Simulation summary

cubic NiSn2 [No. 225] / HISS / unit cell volume (Z = 4) 234.4 Å³ / volume per atom 19.53 Å³
cubic NbW [No. 221] / DFT (r2SCAN) / cell volume 33.66 Å³ / number of atoms in the cell 2 / volume per atom 16.83 Å³
Y4Au3Zn [P4/mmm] / hybrid DFT (HSE06) / unit cell volume (Z = 1) 185.1 Å³
CaF2 [Fm-3m] / rSCAN / conventional cell volume 159.9 Å³ / number of atoms in the cell 12
Ca2SF2 [P-3m1] / DFT (PBEsol) / cell volume V (Z = 1) 84.48 Å³ / volume per atom 16.90 Å³
trigonal Al2In2PSb3 [No. 156] / DFT (PBEsol) / cell volume 236.0 Å³ / number of formula units Z 1
D022 AlNi3 / DFT (r2SCAN) / unit cell volume 88.24 Å³ / number of atoms in the cell 8
SrZrRu6Si4 [P6/mmm] / MACE-MPA-0 (machine-learned potential) / cell volume 196.7 Å³ / number of formula units Z 1